We ran DFT-PBEsol on ordered InAs0.25Sb0.75 in No. 115 and found that its min. optical phonon freq. at Γ (imag. as negative) is 37.54 cm⁻¹, its mean coefficient of linear thermal expansion at T = 300 K is 5.356 ppm/°C, its thermodynamic Grüneisen parameter γth at 300 K is 0.599, its heat capacity at 300 K under constant pressure is 48.36 J/(mol K) and its standard entropy at 298.15 K is 86.54 J/(mol K).

We ran PBEsol+DMFT on Ta6PdPt in No. 200 and found that its coefficient of the T-linear term in the electronic heat capacity is 16.512 mJ/(mol K²).